First-principles data

According to r2SCAN meta-GGA, AlN5Sc4 [P3m1] has a conventional cell volume of 114.2 Å³ and a number of formula units Z of 1.

At the rVV10 level, Cd8Te3Se5 [Cm] shows a conventional cell volume of 970.9 Å³, a number of atoms in the cell of 32 and a volume per atom of 30.34 Å³.

At the r2SCAN meta-GGA level, N5Ti4 [I4/m] shows a conventional cell volume (Z = 2) of 183.1 Å³ and a volume per atom of 10.17 Å³.

According to r2SCAN meta-GGA, YPtSn [P63mc] has a conventional cell volume (6 atoms) of 133.1 Å³.

At the r2SCAN meta-GGA level, NiPt4 [C2/m] shows a conventional cell volume (Z = 2) of 145.9 Å³ and a volume per atom of 14.59 Å³.

At the r2SCAN+rVV10 level, CuV5 [Cmmm] shows a conventional cell volume of 154.2 Å³ and a number of formula units Z of 2.

At the r2SCAN+D3(BJ)-ATM level, O3SZr2 [Pmn21] shows a conventional cell volume (Z = 2) of 143.7 Å³.

According to DFT (PBE), rock-salt NSc [Fm-3m] has a conventional cell volume of 92.22 Å³, a number of atoms in the cell of 8 and a volume per atom of 11.53 Å³.

According to r2SCAN meta-GGA, NaLiTe [P63/mmc] has a conventional cell volume (6 atoms) of 149.2 Å³.

According to r2SCAN+rVV10, HfS4Ti [C2/c] has a conventional cell volume of 500.3 Å³ and a number of formula units Z of 4.

At the r2SCAN+rVV10 level, GeHfSe4 [Cmc21] shows a conventional cell volume (Z = 4) of 583.2 Å³.

According to DFT-LDA, Na2O4RbRe [I-4] has a conventional cell volume of 251.2 Å³ and a number of formula units Z of 2.

According to r2SCAN meta-GGA, Ba2CuO6Te [C2/m] has a conventional cell volume of 568.4 Å³ and a number of formula units Z of 4.

At the PET-OMat-S (machine-learned potential) level, CdZnTe2 [R-3m] shows a conventional cell volume (hexagonal axes) of 317.5 Å³, a number of atoms in the cell of 12 and a volume per atom of 26.46 Å³.

According to PBE+D3(BJ), VSnS4 [C2/m] has a conventional cell volume (Z = 2) of 234.1 Å³ and a volume per atom of 19.51 Å³.

At the DFT (PBE) level, Be2Na6O5 [P-1] shows a conventional cell volume of 166.8 Å³ and a number of formula units Z of 1.

At the HSE06 hybrid DFT level, BiIn4Sb3 [P-43m] shows a conventional cell volume of 287.1 Å³ and a number of formula units Z of 1.

At the DFT (PBEsol) level, GeSi8C3 [P3m1] shows a conventional cell volume (12 atoms) of 177.6 Å³ and a volume per atom of 14.80 Å³.

According to rev-vdW-DF2, As2GaIn2N [P3m1] has a conventional cell volume (Z = 1) of 134.3 Å³ and a volume per atom of 22.38 Å³.

At the DFT (PBEsol) level, stolzite (O4PbW) shows a conventional cell volume (Z = 4) of 356.2 Å³.

At the r2SCAN meta-GGA level, Ca3MoN8Ta3 [R-3m] shows a conventional cell volume (hexagonal axes) of 564.3 Å³ and a number of formula units Z of 3.

At the r2SCAN meta-GGA level, CuS5Sr2Zr [Cmc21] shows a conventional cell volume of 804.6 Å³ and a number of atoms in the cell of 36.

At the r2SCAN meta-GGA level, fergusonite GdNbO4 shows a conventional cell volume of 304.7 Å³ and a number of atoms in the cell of 24.

According to PET-OMAD-S (machine-learned potential), Cd4S2SeTe [Pmmm] has a conventional cell volume of 178.6 Å³ and a number of formula units Z of 1.

According to Vashishta (force field), orthorhombic tridymite (O2Si) [C2221] has a conventional cell volume (24 atoms) of 344.8 Å³ and a volume per atom of 14.37 Å³.

At the DFT-LDA level, Al2C2NbTi3 [P3m1] shows a conventional cell volume (8 atoms) of 107.6 Å³ and a volume per atom of 13.45 Å³.

According to r2SCAN meta-GGA, NiTiY [P4/nmm] has a conventional cell volume of 116.2 Å³ and a number of atoms in the cell of 6.

According to r2SCAN meta-GGA, KFe2AsO5 [R3] has a conventional cell volume (hexagonal axes, 54 atoms) of 768.4 Å³ and a volume per atom of 14.23 Å³.

According to BLYP, alpha-Ga4GeO8 has a conventional cell volume (26 atoms) of 308.5 Å³.

According to DFT (PBE), LiInC12 [P6/mmm] (remark: doubtful) has a conventional cell volume (14 atoms) of 194.4 Å³.

At the r2SCAN meta-GGA level, Cd2Ge2P3As [C2] shows a conventional cell volume of 370.2 Å³ and a number of atoms in the cell of 16.

At the rev-vdW-DF2 level, CaFSbSe2 [P4/nmm] shows a conventional cell volume of 226.9 Å³ and a number of atoms in the cell of 10.